Simulation summary

At the DFT-LDA level, a neutral Sc vacancy in ScRh3B2 (P6/mmm) (36-atom cell) shows a density of electronic states g(E) within roughly 0.4 eV on either side of the Fermi level of 0.424 states/eV per atom. At the r2SCAN meta-GGA level, a selenium-for-chlorine substitution in rhombohedral Ba2AuO2Cl (R-3m) (on 1 of 7 sublattice sites) shows a cell spin magnetic moment of 1 μB and a largest atomic spin magnetic moment of 0.105 μB. According to r2SCAN+rVV10, C2H10CeCl3O3 (P-1) has an elastic stiffness constant C45 of -1.9 GPa, an elastic stiffness constant C46 of 0.0 GPa and an elastic stiffness constant C56 of 2.2 GPa. At the r2SCAN+rVV10 level, Sr2TeF2 (I4/mmm) shows a density ρ of 5.04 g/cm^3, an energy above the convex hull of competing phases of 4 meV per atom and an E_coh of 5.01 eV per atom. At the r2SCAN+U+rVV10 level, monoclinic Tl3WBr6 (P2_1/c) shows a ⟨q_Bader⟩(Tl) of 0.70 e, a ⟨q_Bader⟩(W) of 1.58 e and a ⟨q_Bader⟩(Br) of -0.61 e. According to r2SCAN+SOC, electrons in orthorhombic-I ZrO2 (Pbca) has a thermopower at 600 K for a doping level of 1e+18 cm⁻³ of -733 μV/K, a thermopower at 600 K for a doping level of 1e+19 cm⁻³ of -534 μV/K, a thermopower at 600 K for a doping level of 1e+20 cm⁻³ of -337 μV/K and a thermopower at 600 K for a doping level of 1e+21 cm⁻³ of -150 μV/K. According to r2SCAN and r2SCAN+rVV10, KBiP2Se6 (P21) has an optical permittivity ε_opt of 7.42, an ionic dielectric constant ε_ion of 12.9, an optical index n of 2.72, a birefringence δ of 0.252, a reflectance in the transparent region below the gap of 0.214 and a high-frequency polarizability α_∞ of 43.9 Å³ per formula unit. At the r2SCAN+U level, K2NiO2 (I4/mmm) shows an elastic stiffness constant C11 of 47.0 GPa, an elastic stiffness constant C12 of 22.7 GPa, an elastic stiffness constant C13 of 22.2 GPa, an elastic stiffness constant C33 of 90.0 GPa, an elastic stiffness constant C44 of 11.9 GPa and an elastic stiffness constant C66 of 25.0 GPa. According to HSE06+D3, tetragonal PbSiP2 (I-42d) has a calculated smallest direct band-gap energy E_g,dir of 0.80 eV, a density ρ of 5.83 g/cm^3 and an energy above the convex hull of competing phases of 162 meV per atom. At the HSE06 hybrid DFT level, Ni2Se3 (P-31c) shows a maximum absolute local magnetic moment on Ni (atomic-sphere integration) of 1.23 μB and a maximum absolute local magnetic moment on Se (atomic-sphere integration) of 0.14 μB. At the r2SCAN with HSE06 band edges level, an aluminum antisite on the copper site in monoclinic ordered CuAlTe0.5S1.5 (C2) (remark: further charges may be stable) shows a transition level (2+/0) above E_v of 1.46 eV and a transition level (2+/0) below E_c of 0.92 eV. According to DFT (PBEsol), monoclinic MgAl2HfN4 (P2/m) has a bulk modulus K of 230 GPa. At the r2SCAN+rVV10 level, monoclinic CeS2I2 (C2/m) shows a V/N of 35.1 Å^3/atom. According to r2SCAN meta-GGA, cubic Sc12Ni6Sn (Im-3) has a V/N of 19.3 Å^3/atom. According to r2SCAN meta-GGA, orthorhombic Sc2SnO5 (Pbcn) (NM calculation) has a formation enthalpy of -3.07 eV per atom. According to r2SCAN meta-GGA, the (100) surface of Ge2Si5 (C2/m) (15.7 Å film, hydrogen-capped) has a surface electron affinity (EA) of 3.67 eV.